V4Mo3Rh (Pmmm); DFT-r2SCAN; E_hull 14 meV/atom; cohesive energy E_c 5.35 eV per atom; DOS(E_F) 0.64 per eV per atom; Sommerfeld parameter γ from the bare DOS at E_F 12.00 mJ/(mol K²); ρ 8.76 g cm⁻³
Ba4YBi3O12 (Im-3m); DFT-r2SCAN; E_hull 48 meV/atom; cohesive energy E_c 4.95 eV per atom; DOS(E_F) 0.19 per eV per atom; Sommerfeld parameter γ from the bare DOS at E_F 9.0 mJ/(mol K²); ρ 7.40 g cm⁻³; formation energy with SOC -2.214 eV per atom
La4CuGa (P21/m); DFT-r2SCAN; E_hull 45 meV/atom; cohesive energy E_c 4.01 eV per atom; DOS(E_F) 0.89 per eV per atom; Sommerfeld parameter γ from the bare DOS at E_F 12.60 mJ/(mol K²); ρ 6.62 g cm⁻³
hexagonal ZnPtBa (P-6m2); DFT-r2SCAN; E_hull 0.0 meV/atom; cohesive energy E_c 3.80 eV per atom; DOS(E_F) 0.30 per eV per atom; Sommerfeld parameter γ from the bare DOS at E_F 2.13 mJ/(mol K²); ρ 8.45 g cm⁻³; formation energy with SOC -0.697 eV per atom
stannite SnCdCu2Se4; DFT-r2SCAN; E_hull 7 meV/atom; cohesive energy E_c 3.23 eV per atom; DOS(E_F) 0.004 per eV per atom; Sommerfeld parameter γ from the bare DOS at E_F 0.072 mJ/(mol K²); ρ 5.70 g cm⁻³; formation energy with SOC -0.449 eV per atom [measured: density 5.76 g/cm³ (tetragonal)]
tetragonal Ir2EuGeSi (I4mm); DFT-r2SCAN; E_hull 0.0 meV/atom; cohesive energy E_c 5.92 eV per atom; DOS(E_F) 0.48 per eV per atom; Sommerfeld parameter γ from the bare DOS at E_F 5.70 mJ/(mol K²); ρ 11.96 g cm⁻³; formation energy with SOC -0.909 eV per atom
cubic Pd3LaO4 (Pm-3n); DFT-r2SCAN; E_hull 31 meV/atom; cohesive energy E_c 4.99 eV per atom; DOS(E_F) 0.39 per eV per atom; Sommerfeld parameter γ from the bare DOS at E_F 7.28 mJ/(mol K²); ρ 8.38 g cm⁻³
monoclinic U3Tl2CsSe8 (Cm); r²SCAN+rVV10; E_hull 76 meV/atom; cohesive energy E_c 4.45 eV per atom; DOS(E_F) 0.11 per eV per atom; Sommerfeld parameter γ from the bare DOS at E_F 3.6 mJ/(mol K²); ρ 6.26 g cm⁻³; formation energy with SOC -1.217 eV per atom
monoclinic Pd3Mg9Y (C2/m); DFT-r2SCAN; E_hull 50 meV/atom; cohesive energy E_c 2.82 eV per atom; DOS(E_F) 0.47 per eV per atom; Sommerfeld parameter γ from the bare DOS at E_F 14.4 mJ/(mol K²); ρ 4.02 g cm⁻³
hexagonal Ir3Zr5 (P6_3/mcm); DFT-r2SCAN; E_hull 10 meV/atom; cohesive energy E_c 7.04 eV per atom; DOS(E_F) 0.83 per eV per atom; Sommerfeld parameter γ from the bare DOS at E_F 15.68 mJ/(mol K²); ρ 11.1 g cm⁻³; formation energy with SOC -0.816 eV per atom
Y3Rh4Ga2 (C2/m); DFT-r2SCAN; E_hull 55 meV/atom; cohesive energy E_c 5.28 eV per atom; DOS(E_F) 0.48 per eV per atom; Sommerfeld parameter γ from the bare DOS at E_F 10.26 mJ/(mol K²); ρ 7.78 g cm⁻³
orthorhombic Al3Cu2Zr2 (Cmcm); DFT-r2SCAN; E_hull 108 meV/atom; cohesive energy E_c 4.68 eV per atom; DOS(E_F) 0.29 per eV per atom; Sommerfeld parameter γ from the bare DOS at E_F 4.76 mJ/(mol K²); ρ 5.51 g cm⁻³
orthorhombic WTa3B4 (Amm2); DFT-r2SCAN; E_hull 1 meV/atom; cohesive energy E_c 7.84 eV per atom; DOS(E_F) 0.27 per eV per atom; Sommerfeld parameter γ from the bare DOS at E_F 5.12 mJ/(mol K²); ρ 14.55 g cm⁻³; formation energy with SOC -0.763 eV per atom
Zr3Co6Ga2 (Im-3m); DFT-r2SCAN; E_hull 55 meV/atom; cohesive energy E_c 4.97 eV per atom; DOS(E_F) 0.87 per eV per atom; Sommerfeld parameter γ from the bare DOS at E_F 22.5 mJ/(mol K²); ρ 8.05 g cm⁻³
monoclinic InNiMg (P2_1/m); DFT-r2SCAN; E_hull 71 meV/atom; cohesive energy E_c 3.07 eV per atom; DOS(E_F) 0.41 per eV per atom; Sommerfeld parameter γ from the bare DOS at E_F 2.91 mJ/(mol K²); ρ 5.78 g cm⁻³
trigonal IrPdCoO6 (P-31c); r²SCAN+U; E_hull 84 meV/atom; DOS(E_F) 0.09 per eV per atom; Sommerfeld parameter γ from the bare DOS at E_F 1.89 mJ/(mol K²); ρ 7.79 g cm⁻³; formation energy with SOC -0.816 eV per atom
monoclinic Ni2Fe8Ge (C2/m); DFT-r2SCAN; E_hull 59 meV/atom; cohesive energy E_c 4.62 eV per atom; DOS(E_F) 0.59 per eV per atom; Sommerfeld parameter γ from the bare DOS at E_F 15.3 mJ/(mol K²); ρ 8.15 g cm⁻³
tetragonal Ir3RuY2Ge4 (P-4m2); DFT-r2SCAN; E_hull 35 meV/atom; cohesive energy E_c 5.94 eV per atom; DOS(E_F) 0.44 per eV per atom; Sommerfeld parameter γ from the bare DOS at E_F 10.4 mJ/(mol K²); ρ 10.73 g cm⁻³; formation energy with SOC -0.789 eV per atom
tetragonal GaZnCuIr (I-4m2); DFT-r2SCAN; E_hull 52 meV/atom; cohesive energy E_c 4.10 eV per atom; DOS(E_F) 0.28 per eV per atom; Sommerfeld parameter γ from the bare DOS at E_F 2.64 mJ/(mol K²); ρ 12.22 g cm⁻³; formation energy with SOC -0.255 eV per atom
monoclinic Zn3Ir2Ca2 (C2/m); DFT-r2SCAN; E_hull 46 meV/atom; cohesive energy E_c 3.69 eV per atom; DOS(E_F) 0.45 per eV per atom; Sommerfeld parameter γ from the bare DOS at E_F 7.35 mJ/(mol K²); ρ 8.10 g cm⁻³; formation energy with SOC -0.419 eV per atom
orthorhombic Ag2PdLa3 (Cmmm); DFT-r2SCAN; E_hull 28 meV/atom; cohesive energy E_c 4.04 eV per atom; DOS(E_F) 0.86 per eV per atom; Sommerfeld parameter γ from the bare DOS at E_F 12.12 mJ/(mol K²); ρ 7.70 g cm⁻³
rhombohedral MnNiTe6 (R-3); DFT-r2SCAN; E_hull 151 meV/atom; cohesive energy E_c 2.77 eV per atom; DOS(E_F) 0.56 per eV per atom; Sommerfeld parameter γ from the bare DOS at E_F 10.64 mJ/(mol K²); ρ 7.12 g cm⁻³; formation energy with SOC -0.089 eV per atom
tetragonal Ir8Cr (I4/mmm); DFT-r2SCAN; E_hull 33 meV/atom; cohesive energy E_c 6.81 eV per atom; DOS(E_F) 0.78 per eV per atom; Sommerfeld parameter γ from the bare DOS at E_F 16.47 mJ/(mol K²); ρ 20.94 g cm⁻³; formation energy with SOC -0.097 eV per atom
tetragonal Ga3RuCo2 (P4/mmm); DFT-r2SCAN; E_hull 51 meV/atom; cohesive energy E_c 4.28 eV per atom; DOS(E_F) 0.30 per eV per atom; Sommerfeld parameter γ from the bare DOS at E_F 4.20 mJ/(mol K²); ρ 9.59 g cm⁻³
Li2CuRhF8 (Cmmm); DFT-r2SCAN; E_hull 22 meV/atom; cohesive energy E_c 3.88 eV per atom; DOS(E_F) 0.55 per eV per atom; Sommerfeld parameter γ from the bare DOS at E_F 15.5 mJ/(mol K²); ρ 4.22 g cm⁻³
trigonal GaZr3CN (P-3m1); DFT-r2SCAN; E_hull 74 meV/atom; cohesive energy E_c 6.58 eV per atom; DOS(E_F) 0.36 per eV per atom; Sommerfeld parameter γ from the bare DOS at E_F 5.16 mJ/(mol K²); ρ 6.71 g cm⁻³
orthorhombic CuSc2Si (Amm2); DFT-r2SCAN; E_hull 37 meV/atom; cohesive energy E_c 4.73 eV per atom; DOS(E_F) 0.49 per eV per atom; Sommerfeld parameter γ from the bare DOS at E_F 4.64 mJ/(mol K²); ρ 4.12 g cm⁻³
hexagonal Al3PdNi2Y3 (P-62m); DFT-r2SCAN; E_hull 41 meV/atom; cohesive energy E_c 4.73 eV per atom; DOS(E_F) 0.76 per eV per atom; Sommerfeld parameter γ from the bare DOS at E_F 16.20 mJ/(mol K²); ρ 5.63 g cm⁻³
rhombohedral Ga2Pt3Mg2 (R-3m); DFT-r2SCAN; E_hull 7 meV/atom; cohesive energy E_c 4.53 eV per atom; DOS(E_F) 0.20 per eV per atom; Sommerfeld parameter γ from the bare DOS at E_F 3.29 mJ/(mol K²); ρ 11.19 g cm⁻³; formation energy with SOC -0.770 eV per atom
hexagonal In9Fe2Sr (P6/mmm); DFT-r2SCAN; E_hull 95 meV/atom; cohesive energy E_c 2.80 eV per atom; DOS(E_F) 0.32 per eV per atom; Sommerfeld parameter γ from the bare DOS at E_F 9.0 mJ/(mol K²); ρ 7.11 g cm⁻³
orthorhombic SnSc (Cmcm); DFT-r2SCAN; E_hull 35 meV/atom; cohesive energy E_c 4.30 eV per atom; DOS(E_F) 0.57 per eV per atom; Sommerfeld parameter γ from the bare DOS at E_F 2.68 mJ/(mol K²); ρ 5.72 g cm⁻³; formation energy with SOC -0.662 eV per atom
orthorhombic GaAu4Cu3 (Pmma); DFT-r2SCAN; E_hull 20 meV/atom; cohesive energy E_c 3.60 eV per atom; DOS(E_F) 0.28 per eV per atom; Sommerfeld parameter γ from the bare DOS at E_F 5.20 mJ/(mol K²); ρ 14.56 g cm⁻³; formation energy with SOC -0.085 eV per atom